{"formula": "Hf2MoSe3Te3", "sg": "#156", "xc": "hybrid DFT (HSE06)", "calculated bandgap energy [eV]": 0.00}